compound & space group & case & functional & remark & CBM effective mass [mₑ] \\
\hline
MnAlF5 & Immm & - & r2SCAN+U & - & 0.66 \\
F6KRhZn & Imma & - & r2SCAN & - & 3.00 \\
CsGeS3 & P-1 & - & LDA & - & 0.74 \\
Tl3Mg2NiF9 & P-3m1 & - & r2SCAN+U & - & 7.30 \\
TlLaIn2Cl6 & R3 & - & r2SCAN+rVV10 & - & 1.90 \\
RbBaVS4 & P21/m & - & r2SCAN+rVV10 & - & 2.70 \\
CsF4P & C2 & - & r2SCAN & - & 1.32 \\
Ag2InO4Sc & P-3m1 & - & r2SCAN & - & 0.39 \\
BrFIn & C2/m & - & r2SCAN+rVV10 & - & 0.68 \\
K2Pb3Cl8 & C2/m & - & r2SCAN+rVV10 & - & 0.65 \\
Cl6CsMg2Rb & Fm-3m & - & PBEsol & - & 0.36 \\
Li3O8P2V & P-1 & - & r2SCAN+U & - & 40.00 \\
CsNaS2Zn & C2/c & - & vdW-DF2 & - & 0.25 \\
C4H14MgN2O10P2 & P21 & - & r2SCAN+rVV10 & - & 28.00 \\
Pb4CdHgS4Se2 & P1 & - & r2SCAN & - & 0.25 \\
AlCrF6 & R-3 & - & WC & - & 3.25 \\
NaICl2 & C2/c & - & LDA & doubtful & 0.81 \\
niobium(V) oxychloride & P42/mnm & - & r2SCAN+rVV10 & - & 1.20 \\
AuH2LiS2 & Pm & external pressure of 12 GPa & optB86b-vdW & - & 0.30 \\
O3Sr2Zn & Immm & - & r2SCAN+D3(BJ) & - & 0.36 \\
Cl9Cs3V2 & P63/mmc & - & r2SCAN+U+rVV10 & - & 7.40 \\
Cl5FeMn & C2/c & - & r2SCAN+U+rVV10 & - & 4.40 \\
Br9TeW & P21/m & - & r2SCAN+U+rVV10 & - & 4.30 \\
BiGeInO5 & C2/c & - & r2SCAN & - & 1.10 \\